Calculated properties

We ran r²SCAN on CaZnSbF (space group P4/nmm) and found that its Bader volume averaged over Ca sites is 13.4 Å³, its Bader volume averaged over Zn sites is 15.6 Å³, its Bader volume averaged over Sb sites is 36.6 Å³ and its Bader volume averaged over F sites is 14.1 Å³. When ordered GeSe₀.₅S₀.₅ (space group Pmc2₁) is calculated with r2SCAN+rVV10, the formation energy is -0.24 eV per atom. We ran r²SCAN on Zr₄NiGe (space group I422) and found that its Zr 4d PDOS at EF (states/eV/Zr atom) is 1.13, its Ni 3d PDOS at EF (states/eV/Ni atom) is 0.62, its Ge 4s PDOS at EF (states/eV/Ge atom) is 0.012 and its Ge 4p PDOS at EF (states/eV/Ge atom) is 0.24. When Pn-3m SiC₂N₄(110) with a Pm-3m FeCo(110) overlayer is calculated with r2SCAN+rVV10 (remark: this method failed a lab check: work of separation), the work of interfacial separation is 0.98 J/m². When CaAuZn₃ (space group Cmcm) is calculated with SevenNet-0 (machine-learned potential) (remark: without LO-TO splitting), the highest-frequency Γ mode without LO–TO splitting is 192 cm⁻¹. When Al3GaSe6 (space group Cm) is calculated with HSE06, the volume is 28.0 A^3/atom. We ran r²SCAN on FeSbTe (space group P21/c) and found that its Vzz at the Fe nucleus is 3.98 ×10²¹ V/m², its EFG asymmetry (Fe) is 0.56, its Vzz at the Sb nucleus is -32.6 ×10²¹ V/m², its EFG asymmetry (Sb) is 0.70, its size of the Sb NMR quadrupolar coupling CQ is 428 MHz and its highest pure quadrupole resonance frequency of antimony is 119 MHz. We ran r²SCAN on Mg₂TiIr₃ (space group P-3m1) and found that its modulus of elasticity in shear is 98 GPa and its Young's modulus is 252 GPa. We ran r2SCAN+rVV10 with HSE06 band edges on Br on I's site in PbIBr (space group Pnma) (in the growth that favours it most) and found that its E_form (EF at midgap) is 0.08 eV. We ran HISS on Li₂PbGeS₃Se (space group Cm) (under biaxial strain of +2% in the (010) plane) and found that its calculated minimum direct energy gap is 3.299 eV. We ran r²SCAN on Sc₂ZrNi₄Si₄ (space group Immm) and found that its unscreened Drude plasma frequency ħω_p is 2.87 eV, its minimum principal-axis bare plasma energy ħω_p,min is 2.31 eV, its lowest plasmon energy is 17.87 eV, its solar absorptivity of the opaque material is 48 %, its daylight transmission at 10 nm thickness is 24 % and its hyperbolic window width is 0.00 eV. We ran r²SCAN on BaPt₂Ga₂ (space group Fddd) and found that its CIE 1976 lightness is 73, its CIELAB a* (+ red, − green) is 3, its CIE 1976 b* coordinate is 3 and its C* (CIELAB color) is 4. When SrLa2Pd2 (space group P4/mbm) is calculated with r²SCAN, the bulk elastic modulus is 50 GPa. We ran r2SCAN+rVV10 on amorphous Al₀.₆₇Si₀.₃₃O₁.₆₆₅ (remark: a learned potential made the glass) and found that its harmonic lattice specific heat CV at 500 K is 0.998 kJ/(kg K) and its harmonic lattice specific heat CV at 600 K is 1.06 kJ/(kg K). We ran G0W0+BSE on CsClF₆ (space group R-3) and found that its binding energy Eb of the lowest-energy direct exciton is 3.001 eV, its optical gap (lowest bright exciton) is 5.006 eV and its BSE refractive index at 589 nm is 1.587. When the (100) ScHfGe₂ surface (space group Amm2) (terminated by ScGe over HfGe and, on the other side, terminated by HfGe over ScGe) is calculated with r²SCAN, the γ_avg is 1.43 J/m² and the mean tensile surface stress τ (in-plane average) is 1.9 N/m. When NiCuZn (space group C2/c) is calculated with r²SCAN, the hyperbolic window width is 0.00 eV and the average interband ε₂ between 800 and 2500 nm is 25. When BiICl₄ (space group C2/c) is calculated with r2SCAN+rVV10, the avg. Bader charge (Bi) is 1.74 e, the avg. Bader charge (I) is 0.36 e and the avg. Bader charge (Cl) is -0.52 e. When Sc₄Ag₃In (space group R-3m) is calculated with r²SCAN, the plasma frequency is 4.44 eV, the root-mean-square Fermi velocity is 4.59 ×10⁵ m/s, the interconnect figure of merit ρλ is 11.8 ×10⁻¹⁶ Ω m², the lowest plasma frequency ωp is 4.29 eV, the ωp,max is 4.51 eV and the product of bulk resistivity and mean free path (ρ0λ) along the optimal axis is 11.3 ×10⁻¹⁶ Ω m². When NaVIO₆ (space group P312) is calculated with r²SCAN, the avg. Bader charge (Na) is 0.91 e, the avg. Bader charge (V) is 2.21 e, the avg. Bader charge (I) is 3.55 e and the avg. Bader charge (O) is -1.11 e. We ran HSE06+SOC on electrons in BaHfSi3O9 (space group P-6c2) and found that its peak τ-scaled power factor σS²/τ at 300 K under the constraint abs(S) ≥ 100 μV K⁻¹ is 3.2 ×10¹⁰ W/(m K² s) and its peak τ-scaled power factor σS²/τ at 600 K under the constraint abs(S) ≥ 100 μV K⁻¹ is 17 ×10¹⁰ W/(m K² s). We ran r²SCAN on the (001) surface of Ta6WMo5 (space group Immm) (6.8 Å film) and found that its mean NN distance is 2.752 Å, its z_max − z_min of the slab's atomic positions is 4.508 Å and its min. internuclear distance is 2.741 Å. We ran r²SCAN on CePd2Ge2 (space group I4/mmm) and found that its Ce 5d PDOS at EF (states/eV/Ce atom) is 0.59, its Ce 4f PDOS at EF (states/eV/Ce atom) is 0.74, its Pd 4d PDOS at EF (states/eV/Pd atom) is 0.31, its Ge 4s PDOS at EF (states/eV/Ge atom) is 0.046 and its Ge 4p PDOS at EF (states/eV/Ge atom) is 0.33. When berndtite (SnS₂) (space group P-3m1) is calculated with r2SCAN+rVV10, the energy barrier for interlayer sliding is 1.75 meV/Å² and the sliding energy barrier (higher value if there are two interlayer gaps) is 1.75 meV/Å². We ran r2SCAN+U on PbMgMn₂F₈ (space group Cmmm) and found that its effective electron mass in the a direction is 0.77 m_0, its me*[010] is 1.1 m_0 and its electron mass parallel to the c-axis is 1.3 m_0. We ran r²SCAN on K2Nd(NO3)5·2H2O (space group Fdd2) and found that its avg. Bader charge (K) is 0.91 e, its avg. Bader charge (Nd) is 2.33 e, its avg. Bader charge (N) is 0.89 e, its avg. Bader charge (H) is 0.63 e and its avg. Bader charge (O) is -0.65 e. When La2CoIr3Si4 (space group P-4m2) is calculated with r²SCAN, the lanthanum 5d occupation number per atom is 2.2, the band center ε_5d − EF of occupied La states is -3.03 eV, the lanthanum 4f occupation number per atom is 0.2, the band center ε_4f − EF of occupied La states is -2.09 eV, the cobalt 3d occupation number per atom is 7.9 and the band center ε_3d − EF of occupied Co states is -1.80 eV. When Sc(NO3)3·5H2O (space group P-1) is calculated with r2SCAN+rVV10, the Vzz at the Sc nucleus is 1.45 ×10²¹ V/m², the EFG asymmetry (Sc) is 0.73, the size of the Sc NMR quadrupolar coupling CQ is 7.69 MHz and the highest pure quadrupole resonance frequency of scandium is 1.55 MHz. We ran r²SCAN on Ca₂Pd₈As (space group Amm2) and found that its volume-normalized absorption cross section of a small nanosphere in water (400–700 nm) is 20 μm²/μm³ and its volume-normalized absorption cross section of a small nanosphere in water (700–1350 nm) is 4.7 μm²/μm³. We ran r2SCAN+rVV10 on the (130) surface of RbLiBr2 (space group Cmcm) (ending in Li over Rb, from the bulk band edges) and found that its CBM depth below vacuum is 1.15 eV. When Hf2NS (space group P63/mmc) is calculated with Meep, on r2SCAN, the wire-grid ER (365 nm) is 23.9 dB and the optical transmittance of the wire grid at a wavelength of 365 nm is 66 %. We ran r2SCAN+rVV10 on ordered In₀.₁₂₅Ga₀.₈₇₅Sb (space group F-43m) and found that its bulk elastic modulus is 54 GPa.